First-principles data

| Compound | Space group | Method | Result |
|---|---|---|---|
| CsSrH3 | Pm-3m | r²SCAN+rVV10 | cell volume V (5 atoms) 112.7 Å³; volume per atom 22.53 Å³ |
| Mg2CdHgTe4 | I-4 | hybrid DFT (HSE06) | volume of the unit cell 551.8 Å³; number of atoms in the cell 16 |
| Rb3Y3PuO8 | R-3m | r²SCAN+U | unit cell volume (hexagonal axes, 45 atoms) 829.4 Å³; volume per atom 18.43 Å³ |
| PdSe2 | Pnnm | DFT (r2SCAN) | cell volume V (6 atoms) 140.3 Å³ |